Sr4N2HBr [R-3m] by TPSS -> hole mass (harmonic mean over directions) 2.868 m_e
As4 Ga4 In1 Sb1 [Cm, monoclinic] by DFT (r2SCAN) -> hole mass (harmonic mean over directions) 0.070 m_e
H1 Na1 Te1 [P4/nmm, tetragonal] by r2SCAN+D3(BJ) -> hole mass (harmonic mean over directions) 0.846 m_e, median energy of the optical transitions 5.936 eV
Ga2 Mg1 Se3 Te1 [P1, triclinic] by DFT-PBEsol -> hole mass (harmonic mean over directions) 0.342 m_e, shear modulus (Hill average) 17.79 GPa, Young's modulus (Hill average) 45.39 GPa, Poisson's ratio (Hill average) 0.275, longitudinal speed of sound in a polycrystal 3.490 km/s
Ag1 F6 V1 [C2/m, monoclinic] by DFT (r2SCAN) (remark: doubtful) -> hole mass (harmonic mean over directions) 1.776 m_e
Be2 S1 Te3 Zn2 [Cm, monoclinic] by hybrid DFT (HSE06) -> hole mass (harmonic mean over directions) 0.284 m_e
Mn1 O6 Ra1 Te1 [P312, trigonal], at 4 GPa by SCAN -> hole mass (harmonic mean over directions) 2.425 m_e, largest spin moment on one atom 2.702 μB
W2MoSe6 [P-6m2] by mTASK -> hole mass (harmonic mean over directions) 0.881 m_e
Al1 Cs1 Te2 [I4/mcm, tetragonal] by DFT (LDA) -> hole mass (harmonic mean over directions) 0.544 m_e
VZnBr4 [C2/m] by rVV10 (remark: not the ground state) -> hole mass (harmonic mean over directions) 1.671 m_e, shear modulus (Hill average) 12.90 GPa, Young's modulus (Hill average) 33.29 GPa, largest spin moment on one atom 2.607 μB, Poisson's ratio (Hill average) 0.290
B2 F2 O3 Pb1 [P31m, trigonal] by DFT (LDA) -> hole mass (harmonic mean over directions) 1.701 m_e
Li2 S1 Sc2 Se4 Zn1 [Cm, monoclinic] by DFT (r2SCAN) (remark: doubtful) -> hole mass (harmonic mean over directions) 1.143 m_e
Cs2ThI6 [Fm-3m] by MVS (remark: doubtful) -> hole mass (harmonic mean over directions) 1.182 m_e
selenium(IV) oxide [Pmc21, orthorhombic] by DFT (LDA) -> hole mass (harmonic mean over directions) 2.100 m_e
Cd3 S3 Te1 Zn1 [Cm, monoclinic] by DFT (LDA) (remark: doubtful: the gap is so narrow that the bands may be inverted) -> hole mass (harmonic mean over directions) 0.172 m_e
Cu2HgI4 [P-42m] by DFT (LDA) -> hole mass (harmonic mean over directions) 0.328 m_e
alpha-PbO [P4/nmm], +2% uniaxial strain along [100] by rVV10 -> hole mass (harmonic mean over directions) 1.970 m_e, energy relative to the unstrained cell 0.085 meV/atom, uniaxial stress, positive in tension 0.075 GPa
Ba2 Cr1 Nb1 O6 [Fm-3m, cubic] by TASK (remark: not the ground state; doubtful) -> hole mass (harmonic mean over directions) 2.909 m_e
scandium oxysulfide [P-3m1, trigonal] by DFT (r2SCAN) -> hole mass (harmonic mean over directions) 0.726 m_e
C8 Mg1 Sr3 [Cm, monoclinic] by r2SCAN+D4 (remark: doubtful) -> hole mass (harmonic mean over directions) 7.380 m_e
Cd1 Pb4 S4 Se1 [R3m, rhombohedral], +2.25% uniaxial strain along [11-20], other dimensions held by DFT (r2SCAN) -> hole mass (harmonic mean over directions) 0.264 m_e, energy relative to the unstrained cell 3.164 meV/atom, uniaxial stress, positive in tension 1.798 GPa
Na2 Rb2 Te4 Ti1 [C222, orthorhombic] by DFT-PBEsol -> hole mass (harmonic mean over directions) 0.799 m_e, highest zone-centre vibration of the computed cell 284.6 cm⁻¹
H5 K1 Na4 [R-3m, rhombohedral] by r2SCAN+SOC -> hole mass (harmonic mean over directions) 1.934 m_e
Ag1 Ga2 Li1 Se4 [I-42m, tetragonal] by DFT (r2SCAN) (remark: doubtful) -> hole mass (harmonic mean over directions) 0.445 m_e